Computed values

CoNi2Sn8 (P-1) by MACE-MPA-0 (machine-learned potential) => unit cell volume (11 atoms) 243.5 Å³